First-principles data

formula & symmetry & theory & formation energy per atom [eV atom⁻¹] \\
\hline
NbI2Br3 & C2/m & r²SCAN+D4 & -0.83 \\